| crystal | space group | case | theory | remark | result | measured |
|---|---|---|---|---|---|---|
| ScBeB₂ | Cmcm, orthorhombic | temperature: 300 | self-consistent phonons (a learned potential corrected by r2SCAN, on DFT's structure as the potential relaxed it when warm) | - | SCPH phonon entropy S_ph(300 K) from an ML potential with an r²SCAN correction 42.4 J/(mol K); temperature above which the structure is dynamically stable by SCPH with a machine-learning potential corrected to r2SCAN 0.0 K; degree of anharmonicity σ at 300 K from SCPH with a machine-learned potential corrected to r2SCAN, neglecting zero-point vibrations 0.17 | - |
| La2PtBr2 | R-3m | - | r2SCAN+rVV10 | - | hull distance 36 meV atom⁻¹; cohesive energy of the solid 5.24 eV atom⁻¹; electronic DOS g(E_F) 0.22 per eV per atom; γ_bare 2.55 mJ/(mol K²); density ρ 6.65 g/cc; SOC-corrected formation energy -1.719 eV atom⁻¹ | - |
| PdCu₃Zn₆ | P2₁/m, monoclinic | - | r2SCAN | - | hull distance 31 meV atom⁻¹; cohesive energy of the solid 2.65 eV atom⁻¹; electronic DOS g(E_F) 0.25 per eV per atom; γ_bare 5.9 mJ/(mol K²); density ρ 8.77 g/cc | - |
| CrTa4Se4 | Pbam | - | r2SCAN+rVV10 | - | hull distance 37 meV atom⁻¹; cohesive energy of the solid 5.99 eV atom⁻¹; electronic DOS g(E_F) 0.17 per eV per atom; γ_bare 3.51 mJ/(mol K²); density ρ 8.99 g/cc; SOC-corrected formation energy -0.666 eV atom⁻¹ | - |
| CaYSe2 | R-3m | - | r2SCAN+rVV10 | - | hull distance 16 meV atom⁻¹; cohesive energy of the solid 5.17 eV atom⁻¹; electronic DOS g(E_F) 0.36 per eV per atom; γ_bare 3.40 mJ/(mol K²); density ρ 4.88 g/cc | - |
| Pr₂Co₅B₂ | Cmcm, orthorhombic | - | r2SCAN | - | hull distance 115 meV atom⁻¹; electronic DOS g(E_F) 0.46 per eV per atom; γ_bare 9.72 mJ/(mol K²); density ρ 8.43 g/cc; total moment (4f moments not included) 0.00 μB per formula unit | - |
| Ga–Ge–S glass (16 at.% Ga, 50 at.% Ge and 34 at.% S) | - | - | r2SCAN+rVV10 | a learned potential made the glass | S_vib(300 K) 3.88 k_B per atom; energy of zero-point motion 35.9 meV atom⁻¹ | - |
| MgNi₂ | Fd-3m, cubic | - | r2SCAN, harmonic | - | ω_upper/ω_lower of the lowest phonon gap (r2SCAN, 1 if none) 1; r2SCAN-calculated energy of zero-point motion 38.8 meV atom⁻¹; harmonic vibrational entropy at 298 K from r2SCAN 82.5 J/(mol K) | MgNi2 (P63/mmc): standard entropy = 88.7 J/(mol K) (298 K) |
| Ge–Se–S glass (25 at.% Ge, 46 at.% Se and 29 at.% S) | - | - | r2SCAN+rVV10 | a learned potential made the glass | S_vib(300 K) 4.43 k_B per atom; energy of zero-point motion 33.9 meV atom⁻¹ | - |
| K₃Zn₂O₄ | C2/c, monoclinic | - | r2SCAN | - | hull distance 53 meV atom⁻¹; cohesive energy of the solid 3.29 eV atom⁻¹; electronic DOS g(E_F) 0.55 per eV per atom; γ_bare 11.61 mJ/(mol K²); density ρ 3.57 g/cc | - |
| Zn₂GaTe₄ | I-42m, tetragonal | - | r2SCAN+rVV10 | - | hull distance 90 meV atom⁻¹; cohesive energy of the solid 2.71 eV atom⁻¹; electronic DOS g(E_F) 0.54 per eV per atom; γ_bare 8.89 mJ/(mol K²); density ρ 5.77 g/cc; SOC-corrected formation energy -0.363 eV atom⁻¹ | - |
| Ag4Au4Sn | I4/mmm | - | r2SCAN | - | hull distance 47 meV atom⁻¹; cohesive energy of the solid 3.20 eV atom⁻¹; electronic DOS g(E_F) 0.27 per eV per atom; γ_bare 5.67 mJ/(mol K²); density ρ 13.72 g/cc; SOC-corrected formation energy -0.035 eV atom⁻¹ | - |